Crystal & Space group & Functional & Result \\
\hline
HfSi$_2$Ta & R$\bar{3}$m & DFT-PBE & conventional cell volume (hexagonal axes) 216.7 Å³; number of formula units Z 3 \\
AlBiCsH & P3m1 & DFT-HSE06 & cell volume (Z = 1) 121.5 Å³ \\
Au$_2$SiTe$_3$ & Cm & DFT-PBEsol & unit cell volume 702.4 Å³; number of formula units Z 4 \\
MgO$_2$Sn & P4/nmm & rVV10 & cell volume 141.6 Å³; number of atoms in the cell 8; volume per atom 17.70 Å³ \\
ordered Ga$_{0.75}$Al$_{0.25}$N & P3m1 & GFN1-xTB (tight binding) & volume of the unit cell (8 atoms) 102.6 Å³; volume per atom 12.82 Å³ \\
Se$_6$SnTaTi & P3m1 & r2SCAN+D3(BJ) & unit-cell volume (9 atoms) 210.7 Å³ \\
L21 Cu$_2$MnSn & - & DFT-r2SCAN & cell volume 238.6 Å³; number of formula units Z 4 \\
ZnHg4Se5 & I-4 & HISS+SOC & volume of the conventional unit cell 544.0 Å³; number of formula units Z 2 \\
SSeSr & Cmcm & DFT (LDA) & unit cell volume (12 atoms) 305.3 Å³ \\
Na$_3$P$_7$Sr$_9$ & P$\bar{6}$ & DFT-r2SCAN & conventional cell volume (19 atoms) 526.3 Å³ \\
InGa2P3 & I-4m2 & DFT-HSE06 & unit cell volume 264.4 Å³; number of atoms in the cell 12 \\
Sc$_6$Zn$_7$ & R$\bar{3}$m & DFT-r2SCAN & cell volume (hexagonal axes, Z = 3) 706.6 Å³; volume per atom 18.12 Å³ \\
GeCSi10 & Cm & PET-OMat-S (machine-learned potential) & volume of the conventional unit cell 449.1 Å³; number of atoms in the cell 24; volume per atom 18.71 Å³ \\
C$_3$InNb$_4$ & P6$_3$/mmc & DFT-r2SCAN & unit cell volume 216.3 Å³; number of formula units Z 2 \\
InGa5As2Sb4 & P3m1 & DFT-PBEsol & cell volume V 330.8 Å³; number of atoms in the cell 12 \\
Sc2Pt2Al & Immm & OFR2 & conventional cell volume 179.9 Å³; number of formula units Z 2 \\
NiScSn & F$\bar{4}$3m & mBEEF & volume of the unit cell 229.4 Å³; number of atoms in the cell 12; volume per atom 19.12 Å³ \\
Al$_5$Nb & P$\bar{6}$2c & DFT-r2SCAN & cell volume V 192.0 Å³; number of atoms in the cell 12; volume per atom 16.00 Å³ \\
AuPtSn$_8$ & C222 & PET-OMAD-S (machine-learned potential) & conventional cell volume (Z = 2) 482.1 Å³ \\
ordered AlSb$_{0.5}$As$_{0.5}$ & P4/mmm & HSE03 & volume of the conventional unit cell (4 atoms) 83.52 Å³ \\
LaP$_2$Ru$_2$ & I4/mmm & PET-OMat-S (machine-learned potential) & unit-cell volume (Z = 2) 178.0 Å³; volume per atom 17.80 Å³ \\
K8Li8Pb7AlF48 & C2 & PBE0 & volume of the unit cell (Z = 2) 2382 Å³ \\
YKrCl3 & Pm-3m & r2SCAN+rVV10 & cell volume V (5 atoms) 146.8 Å³ \\
GaAl2MoTe6 & P1 & r2SCAN+rVV10 & cell volume V (80 atoms) 2430 Å³ \\
BaSr3N2Br2 & Pm & DFT (LDA) & unit cell volume 193.0 Å³; number of formula units Z 1 \\
AgBaZn$_2$ & R3m & PET-OMAD-S (machine-learned potential) & conventional cell volume (hexagonal axes) 295.5 Å³; number of atoms in the cell 12; volume per atom 24.63 Å³ \\
CrNa$_3$O$_8$P$_2$ & C2/c & PBE+U & cell volume (Z = 4) 651.8 Å³ \\
Co$_2$GeMn & Fm$\bar{3}$m & MACE-MPA-0 (machine-learned potential) & unit-cell volume 188.8 Å³; number of atoms in the cell 16 \\
Mg$_6$S$_5$Se & P$\bar{6}$2m & DFT-r2SCAN & unit cell volume 218.0 Å³; number of atoms in the cell 12; volume per atom 18.16 Å³ \\
Mg2PbP2 & P63/mmc & DFT-r2SCAN & cell volume 229.0 Å³; number of atoms in the cell 10; volume per atom 22.90 Å³ \\
Cd$_5$STe$_5$Zn & P3m1 & DFT-PBEsol & unit cell volume (Z = 1) 374.4 Å³ \\
AcRb$_2$Te$_4$Y & P2/m & DFT-r2SCAN & conventional cell volume 327.0 Å³; number of formula units Z 1 \\